Simulation summary

[vdW-DF2] C14 ScMn2 [P63/mmc] (remark: in its own antiferromagnetic order): total magnetic moment = 0.00 μB/formula unit
[DFT (PBEsol)] LuScPt₂ [Fm3̄m, #225]: net magnetic moment = 0.00 μB/formula unit